r²SCAN gives Nb2Se2S in P21/m, No. 11 a net moment of 0.00 μB/formula unit.
r2SCAN+rVV10 gives Sr2TeF2 in P-3m1, No. 164 a net moment of 0.00 μB/formula unit.
r²SCAN gives Li4IrPt3 in P-6m2, No. 187 a net moment of 0.00 μB/formula unit.
r2SCAN+U gives Mn2Fe3F13 in Cmmm, No. 65 a net moment of 0.00 μB/formula unit.
r²SCAN gives K2Sc6Se3S6 in P-31m, No. 162 a net moment of 0.00 μB/formula unit.
r²SCAN gives Nd2Pd2Pb in P4/mbm, No. 127 (remark: 4f moments left out) a net moment of 0.00 μB/formula unit.
r²SCAN gives Rb2HgF4 in Fd-3m, No. 227 a net moment of 0.00 μB/formula unit.
r²SCAN predicts that YSn3 in Amm2, No. 38 has a net moment of 0.00 μB/formula unit.